Simulation summary

## CsSrCuBr<sub>4</sub> [P2<sub>1</sub>/m, monoclinic]
r²SCAN+rVV10 results
Sr NQCC (absolute value): 31.4 MHz
highest ν<sub>NQR</sub>(Sr): 4.92 MHz
V<sub>zz</sub>(Cu): 0.63 ×10²¹ V/m²
asymmetry parameter of the electric field gradient at Cu: 0.55
Cu NQCC (absolute value): 3.34 MHz
highest ν<sub>NQR</sub>(Cu): 1.75 MHz

## ordered Mg<sub>0.25</sub>Cd<sub>0.75</sub>Te [P3m1, trigonal], uniaxially strained by +2% along [1-100], zero transverse strain
DFT-PBEsol results
minimum optical phonon frequency ω<sub>min</sub> at the Γ point (imaginary modes negative): 23.76 1/cm

## HfNiP [Pnma]
DFT-r2SCAN results
average volume per atom: 13.7 A^3/atom

## V<sub>6</sub>GeSb [Pm-3, cubic], P atom occupying a Sb lattice site, 1-in-4 replacement
PET-OMat-S (machine-learned potential) results
substitutional energy: -1.86 eV